Calculated properties

C18H20CoN4O6 (space group P-1, no. 2) by r2SCAN+rVV10 -> heat capacity at constant volume (50 K) 88 J/(mol K), heat capacity at constant volume (100 K) 186 J/(mol K), heat capacity at constant volume (200 K) 328 J/(mol K), heat capacity at constant volume (298 K) 456 J/(mol K), heat capacity at constant volume (600 K) 760 J/(mol K), heat capacity at constant volume (1000 K) 956 J/(mol K)
Mg3FeO4 (space group P21/m, no. 11) by r2SCAN+U -> heat capacity at constant volume (50 K) 7.2 J/(mol K), heat capacity at constant volume (100 K) 42.4 J/(mol K), heat capacity at constant volume (200 K) 115.2 J/(mol K), heat capacity at constant volume (298 K) 152.0 J/(mol K), heat capacity at constant volume (600 K) 185.6 J/(mol K), heat capacity at constant volume (1000 K) 194.4 J/(mol K)
MoNi4 (space group I4/m) by r²SCAN -> heat capacity at constant volume (50 K) 18.0 J/(mol K), heat capacity at constant volume (100 K) 65.5 J/(mol K), heat capacity at constant volume (200 K) 104.5 J/(mol K), heat capacity at constant volume (298 K) 115.0 J/(mol K), heat capacity at constant volume (600 K) 122.0 J/(mol K), heat capacity at constant volume (1000 K) 124.0 J/(mol K)
MnSc2TeO8 (space group Cmmm) by r2SCAN+U -> heat capacity at constant volume (50 K) 17 J/(mol K), heat capacity at constant volume (100 K) 70 J/(mol K), heat capacity at constant volume (200 K) 163 J/(mol K), heat capacity at constant volume (298 K) 217 J/(mol K), heat capacity at constant volume (600 K) 274 J/(mol K), heat capacity at constant volume (1000 K) 289 J/(mol K)
Ca2CuZn2As3 (space group P63/mmc) by r²SCAN -> heat capacity at constant volume (50 K) 61.6 J/(mol K), heat capacity at constant volume (100 K) 134.4 J/(mol K), heat capacity at constant volume (200 K) 179.2 J/(mol K), heat capacity at constant volume (298 K) 189.6 J/(mol K), heat capacity at constant volume (600 K) 196.8 J/(mol K), heat capacity at constant volume (1000 K) 198.4 J/(mol K)
HfH2S (space group R3m, no. 160) by r²SCAN -> heat capacity at constant volume (50 K) 9.6 J/(mol K), heat capacity at constant volume (100 K) 24.8 J/(mol K), heat capacity at constant volume (200 K) 42.4 J/(mol K), heat capacity at constant volume (298 K) 53.6 J/(mol K), heat capacity at constant volume (600 K) 77.2 J/(mol K), heat capacity at constant volume (1000 K) 89.6 J/(mol K)
orthorhombic Y2Mo3O12 (space group Pbcn) by r²SCAN -> heat capacity at constant volume (50 K) 87 J/(mol K), heat capacity at constant volume (100 K) 173 J/(mol K), heat capacity at constant volume (200 K) 270 J/(mol K), heat capacity at constant volume (298 K) 320 J/(mol K), heat capacity at constant volume (600 K) 384 J/(mol K), heat capacity at constant volume (1000 K) 408 J/(mol K)
SrAg2SiS4 (space group I222, no. 23) by r²SCAN -> heat capacity at constant volume (50 K) 72.0 J/(mol K), heat capacity at constant volume (100 K) 120.0 J/(mol K), heat capacity at constant volume (200 K) 163.2 J/(mol K), heat capacity at constant volume (298 K) 180.0 J/(mol K), heat capacity at constant volume (600 K) 193.6 J/(mol K), heat capacity at constant volume (1000 K) 197.6 J/(mol K)
Sr3Ca5Te8 (space group R-3m, no. 166) by r2SCAN+rVV10 -> heat capacity at constant volume (50 K) 186 J/(mol K), heat capacity at constant volume (100 K) 315 J/(mol K), heat capacity at constant volume (200 K) 374 J/(mol K), heat capacity at constant volume (298 K) 387 J/(mol K), heat capacity at constant volume (600 K) 397 J/(mol K), heat capacity at constant volume (1000 K) 398 J/(mol K)
FrYbCl3 (space group Pm-3m, no. 221) by r2SCAN+rVV10 -> heat capacity at constant volume (50 K) 70.0 J/(mol K), heat capacity at constant volume (100 K) 99.5 J/(mol K), heat capacity at constant volume (200 K) 116.5 J/(mol K), heat capacity at constant volume (298 K) 120.5 J/(mol K), heat capacity at constant volume (600 K) 123.5 J/(mol K), heat capacity at constant volume (1000 K) 124.5 J/(mol K)
Rb2Zr3OF12 (space group R-3m) by r²SCAN -> heat capacity at constant volume (50 K) 77 J/(mol K), heat capacity at constant volume (100 K) 184 J/(mol K), heat capacity at constant volume (200 K) 319 J/(mol K), heat capacity at constant volume (298 K) 376 J/(mol K), heat capacity at constant volume (600 K) 428 J/(mol K), heat capacity at constant volume (1000 K) 441 J/(mol K)
ZnBeS2 (space group I-42d, no. 122) by r²SCAN -> heat capacity at constant volume (50 K) 13.6 J/(mol K), heat capacity at constant volume (100 K) 36.0 J/(mol K), heat capacity at constant volume (200 K) 67.2 J/(mol K), heat capacity at constant volume (298 K) 81.6 J/(mol K), heat capacity at constant volume (600 K) 94.4 J/(mol K), heat capacity at constant volume (1000 K) 97.6 J/(mol K)